Computed values

We ran HSE06+D3 on PbBrI [No. 166] (biaxial ε$_∥$ = +1%, (0001) plane) and found that its volume per atom is 41 Å³ per atom. We ran r2SCAN+U on V$_{25}$O$_{32}$ [No. 1] and found that its bulk modulus B is 178 GPa. We ran r2SCAN+rVV10 on Y$_4$SbAs$_2$P [No. 10] and found that its ρ × λ (worst axis) is 136 ×10⁻¹⁶ Ω m². We ran DFT-HSE06 on Co$_2$Cu$_3$Pd$_3$ [No. 59] (2/2 SL) and found that its formation enthalpy is -0.2 eV per atom.